First-principles data

compound; space group; system; theory; remark; result; lab value
ordered NaHg0.5Cd0.5F4; No. 2; -; DFT-r2SCAN; -; "energy above hull 34 meV/atom; cohesive energy 2.93 eV/atom; states at Fermi level 0.19 per eV per atom; unenhanced Sommerfeld coefficient 2.76 mJ/(mol K²); density 5.29 g/cm³; formation energy with spin-orbit coupling -2.044 eV/atom"; -
Mo2ZnO4; No. 227; -1.5% strain applied along the [110] axis; PBEsol+DMFT; doubtful: the k-mesh, or the interpolation on it, may be too coarse; electronic heat capacity coefficient γ 6.622 mJ/(mol K²); -
FeOCl; Pmmn; -; r²SCAN+U+rVV10; -; "vibrational entropy (50 K) 5.7 J/(mol K); vibrational entropy (100 K) 19.2 J/(mol K); vibrational entropy (200 K) 48.0 J/(mol K); vibrational entropy (298 K) 71.1 J/(mol K); vibrational entropy (600 K) 118.5 J/(mol K); vibrational entropy (1000 K) 155.4 J/(mol K)"; standard entropy = 80.8 J/(mol K) (298 K)
Sr3Mg4In4; No. 71; -; DFT-r2SCAN; -; "energy above hull 13 meV/atom; cohesive energy 2.38 eV/atom; states at Fermi level 0.57 per eV per atom; unenhanced Sommerfeld coefficient 14.6 mJ/(mol K²); density 4.22 g/cm³"; -
Sc5MgZn6; No. 71; -; DFT-r2SCAN; -; "energy above hull 12 meV/atom; cohesive energy 2.93 eV/atom; states at Fermi level 0.59 per eV per atom; unenhanced Sommerfeld coefficient 16.7 mJ/(mol K²); density 4.87 g/cm³"; -
SrFeF6; No. 166; -; r²SCAN+U; -; "energy above hull 11 meV/atom; states at Fermi level 0.32 per eV per atom; unenhanced Sommerfeld coefficient 6.08 mJ/(mol K²); density 4.26 g/cm³"; -
Ga2SiS; No. 122; -; a learned potential, harmonic, on a structure that the potential relaxed and DFT didn't; -; "ratio of the lowest phonon gap's upper edge to its lower (1 if there is no gap) by a learned potential 1.17; zero-point energy by a learned potential 42.5 meV per atom; vibrational entropy at 298 K by a learned potential 113.2 J/(mol K)"; -
melt-quenched amorphous Si–As–Te (36 at.% Si, 24 at.% As and 40 at.% Te); -; -; r²SCAN+rVV10; a learned potential made the glass; "vibrational entropy at 300 K 4.39 k_B per atom; zero-point energy 35.2 meV/atom"; -
TiRu6Ga5; No. 65; -; DFT-r2SCAN; -; "energy above hull 0.0 meV/atom; cohesive energy 5.19 eV/atom; states at Fermi level 0.78 per eV per atom; unenhanced Sommerfeld coefficient 22.0 mJ/(mol K²); density 10.2 g/cm³"; -
Fe2AlSi; No. 221; -; DFT-r2SCAN; -; "energy above hull 29 meV/atom; cohesive energy 4.65 eV/atom; states at Fermi level 0.65 per eV per atom; unenhanced Sommerfeld coefficient 6.08 mJ/(mol K²); density 6.44 g/cm³"; -
Zr3ZnIn; No. 11; -; DFT-r2SCAN; -; "energy above hull 70 meV/atom; cohesive energy 4.46 eV/atom; states at Fermi level 0.57 per eV per atom; unenhanced Sommerfeld coefficient 6.70 mJ/(mol K²); density 7.19 g/cm³"; -
Ti6AuIn; No. 200; -; DFT-r2SCAN; -; "energy above hull 14 meV/atom; cohesive energy 4.52 eV/atom; states at Fermi level 0.93 per eV per atom; unenhanced Sommerfeld coefficient 17.60 mJ/(mol K²); density 7.24 g/cm³; formation energy with spin-orbit coupling -0.296 eV/atom"; -